Computed values

At the r2SCAN+rVV10 level, a-SnZnOx (Sn:Zn = 76:24) (remark: a learned potential made the glass) shows a specific heat capacity in the harmonic approximation at 500 K of 0.460 J/g·K and a specific heat capacity in the harmonic approximation at 600 K of 0.475 J/g·K.
At the r2SCAN+rVV10 level, amorphous Al60Hf40 oxide (remark: a learned potential made the glass) shows a specific heat capacity in the harmonic approximation at 500 K of 0.503 J/g·K and a specific heat capacity in the harmonic approximation at 600 K of 0.526 J/g·K.
At the r2SCAN+rVV10 level, a-Sn₀.₁₅Ge₀.₁₄Te₀.₇₁ (remark: a learned potential made the glass) shows a specific heat capacity in the harmonic approximation at 100 K of 0.175 J/g·K, a specific heat capacity in the harmonic approximation at 150 K of 0.193 J/g·K, a specific heat capacity in the harmonic approximation at 200 K of 0.200 J/g·K, a specific heat capacity in the harmonic approximation at 250 K of 0.203 J/g·K, a specific heat capacity in the harmonic approximation at 300 K of 0.205 J/g·K and a specific heat capacity in the harmonic approximation at 400 K of 0.207 J/g·K.
According to r2SCAN meta-GGA, Ni₀.₈₃Zr₀.₀₆P₀.₁₁ metallic glass (remark: a learned potential made the glass; some cells are partly ordered) has a specific heat capacity in the harmonic approximation at 100 K of 0.233 J/g·K, a specific heat capacity in the harmonic approximation at 150 K of 0.313 J/g·K, a specific heat capacity in the harmonic approximation at 200 K of 0.356 J/g·K, a specific heat capacity in the harmonic approximation at 250 K of 0.380 J/g·K, a specific heat capacity in the harmonic approximation at 300 K of 0.394 J/g·K and a specific heat capacity in the harmonic approximation at 400 K of 0.409 J/g·K.
According to r2SCAN+rVV10, a-Ge₀.₂₈Si₀.₀₆Sb₀.₀₇Te₀.₅₉ (remark: a learned potential made the glass) has a specific heat capacity in the harmonic approximation at 500 K of 0.232 J/g·K and a specific heat capacity in the harmonic approximation at 600 K of 0.233 J/g·K.
According to r2SCAN+rVV10, a-Ti₀.₈Zr₀.₂Ox (remark: a learned potential made the glass) has a specific heat capacity in the harmonic approximation at 500 K of 0.743 J/g·K and a specific heat capacity in the harmonic approximation at 600 K of 0.771 J/g·K.
At the r2SCAN+rVV10 level, a-Ti₀.₅₆Nb₀.₄₄O₂.₂₂ (remark: a learned potential made the glass) shows a specific heat capacity in the harmonic approximation at 500 K of 0.683 J/g·K and a specific heat capacity in the harmonic approximation at 600 K of 0.709 J/g·K.
According to r2SCAN+rVV10, amorphous boron-carbon-hydrogen (15 at.% B, 61 at.% C and 24 at.% H, 2.814 g/cm3) (remark: a learned potential made the glass; the glass is under strong stress) has a specific heat capacity in the harmonic approximation at 100 K of 0.0818 J/g·K, a specific heat capacity in the harmonic approximation at 150 K of 0.215 J/g·K, a specific heat capacity in the harmonic approximation at 200 K of 0.385 J/g·K, a specific heat capacity in the harmonic approximation at 250 K of 0.576 J/g·K, a specific heat capacity in the harmonic approximation at 300 K of 0.771 J/g·K and a specific heat capacity in the harmonic approximation at 400 K of 1.14 J/g·K.